Simulation summary

At the r2SCAN+rVV10 level, Ca7Zn4Ga4 (Imm2) shows a unit cell volume (30 atoms) of 739.2 Å³. According to r2SCANh, rhombohedral Ga3O3(AsO4) (R3m) has a unit cell volume (hexagonal axes) of 377.8 Å³ and a number of formula units Z of 3. According to MACE-MPA-0 (machine-learned potential), Fe3Co3Ni2Pd (P31m) has a unit cell volume of 107.2 Å³, a number of formula units Z of 1 and a volume per atom of 11.91 Å³. According to PBE0, RaSrDy4O8 (Pmc21) has a unit cell volume (28 atoms) of 429.5 Å³. At the r2SCAN+U level, triclinic K4YPu3O12 (potassium yttrium plutonium oxide) (P-1) shows a unit cell volume of 308.8 Å³ and a number of formula units Z of 1. According to r2SCAN+D4, rhombohedral BiSbSTe2 (R3m) has a unit cell volume (hexagonal axes) of 460.9 Å³, a number of formula units Z of 3 and a volume per atom of 30.73 Å³. According to GGA-PBEsol, monoclinic MgYPd4SnPb (C2/m) has a unit cell volume (Z = 4) of 579.9 Å³. At the GGA-PBEsol level, cubic Mg4Cu3AgSb4 (magnesium copper silver antimonide) (P-43m) shows a unit cell volume (Z = 1) of 243.6 Å³.